Computed values

Q: What does r2SCAN+rVV10 give for YZnNiGe2 (space group F222)?
A: The conventional cell volume (20 atoms) is 331.4 Å³.

Task: estimate the MACE-MPA-0 (machine-learned potential) result for AlInGa2O6 (space group R3, No. 146).
Answer: conventional cell volume (hexagonal axes) 310.4 Å³ and number of formula units Z 3

Task: estimate the LAK result for MoNi2 (space group P6/mmm, No. 191).
Answer: conventional cell volume 37.78 Å³ and number of formula units Z 1

Task: estimate the PBE+D3(BJ) result for VW2NbS8 (space group Pmm2).
Answer: conventional cell volume 209.4 Å³, number of atoms in the cell 12 and volume per atom 17.45 Å³

Task: estimate the PBE+U result for CaCoCO4 (space group Ccc2, No. 37).
Answer: conventional cell volume 798.6 Å³, number of formula units Z 8 and volume per atom 14.26 Å³

Q: What does r²SCAN give for Mg2CdZnS4 (space group Cm)?
A: The conventional cell volume (16 atoms) is 359.7 Å³.

Task: estimate the r²SCAN result for Ba2PtCu (space group R3m).
Answer: conventional cell volume (hexagonal axes) 442.7 Å³ and number of atoms in the cell 12

Task: estimate the r2SCAN+U result for Ba16BeV7F48 (space group P-1).
Answer: conventional cell volume (72 atoms) 1223 Å³